Within r2SCAN+rVV10, LiTl2RuCl6 (lithium thallium ruthenium chloride) (space group No. 164) is found to have a unit cell volume (Z = 1) of 237.6 Å³.

PbHgF3 (lead mercury fluoride) (space group No. 161) was studied in SevenNet-l3i5 (machine-learned potential), where its cell volume (hexagonal axes, 30 atoms) equals 552.0 Å³.

CuPt-type GaInAs2 was studied in r2SCAN+D3(BJ), where its conventional cell volume (hexagonal axes) equals 303.1 Å³ and its number of atoms in the cell equals 12.

Within DFT-PBE, TlTaO3 (thallium tantalum oxide) (space group No. 227) is found to have a cell volume of 1246 Å³ and a number of formula units Z of 16.

HfSnO4 (hafnium tin oxide) (space group No. 115) was studied in PET-OMat-S (machine-learned potential), where its volume of the conventional unit cell (Z = 1) equals 69.93 Å³ and its volume per atom equals 11.66 Å³.

Within DFT-PBEsol, Ce2HfO6 (cerium hafnium oxide) (space group No. 164) is found to have a unit-cell volume (Z = 1) of 110.9 Å³.

Within r2SCAN+rVV10, PbMnBr4 (lead manganese bromide) (space group No. 10) is found to have a unit cell volume of 184.3 Å³ and a number of formula units Z of 1.

AlScIn2N4 (aluminum scandium indium nitride) (space group No. 166) was studied in DFT (LDA), where its volume of the unit cell (hexagonal axes) equals 260.7 Å³ and its number of formula units Z equals 3.